DFT results

Compound & Space group & System & Theory & Surface electron affinity [eV] \\
\hline
BaB2S4 & R-3c & (10-14) surface, ending in S over Ba, from the bulk band edges & r²SCAN+rVV10 & 3.1 \\
Ag2ZnSiS4 & Pc & (010) surface, ending in S over AgZnS, from the bulk band edges & HSE06 & 3.7 \\